Simulation summary

r²SCAN gives NbO2F in P3_121 a unit-cell volume of 180.6 Å³ and a number of atoms in the cell of 12. GGA-PBE gives chalcopyrite AgGaSe2 in I-42d a unit-cell volume (Z = 4) of 413.5 Å³. r²SCAN gives GaSb a unit-cell volume (Z = 4) of 229.9 Å³. HISS+SOC gives PdGeTe in F-43m a unit-cell volume (Z = 4) of 262.6 Å³.